{"formula": "fcc Ir", "xc": "DFT-LDA", "volume of the unit cell [Å³]": 55.06, "number of atoms in the cell": 4}
{"formula": "tetragonal Cu2 Ga1 In1 Te4", "sg": "I-42m, tetragonal", "xc": "r²SCAN", "cell volume [Å³]": 460.6, "number of atoms in the cell": 16}
{"formula": "trigonal As1 Hg1 Sb1", "sg": "P3m1, trigonal", "xc": "DFT-LDA", "unit cell volume [Å³]": 71.41, "number of formula units Z": 1}
{"formula": "rhombohedral C3 Ca2 Li2 O9", "sg": "R3, rhombohedral", "xc": "r²SCAN", "unit cell volume (hexagonal axes) [Å³]": 540.5, "number of atoms in the cell": 48}